Formula & Symmetry & System & Theory & Remark & Result \\
\hline
intermetallic Li₅Ir₂PdPt₂ & #38 & - & r2SCAN+rVV10 & - & maximum plasma frequency over all directions 6.70 eV; plasma frequency anisotropy (ωp,max − ωp,min) 5.73 eV \\
cesium bismuth tin selenide (CsBiSnSe₃) & #156 & - & HSE06 hybrid DFT & - & theoretical VBM–CBM gap 0.9 eV \\
Al3PAs2 & Imm2 & - & TPSS & - & mh* (harmonic average over directions) 0.330 m₀ \\
ZnAlGaP2I2 & - & sheet & HSEsol & doubtful: it includes the strain energy of another functional's geometry & alloy formation energy referenced to the corresponding ZnAl₂P₂I₂ and ZnGa₂P₂I₂ sheets -2.144 meV atom⁻¹ \\